First-principles data

[DFT-r2SCAN] lanthanum cobalt iridium germanide La₄Co₃IrGe₄ (space group I4̄2m): unit cell volume = 509.8 Å³, number of formula units Z = 2, volume per atom = 21.24 Å³
[DFT-r2SCAN] lead tantalum sulfide PbTaS₂ (space group P6₃/mmc): unit cell volume (8 atoms) = 175.4 Å³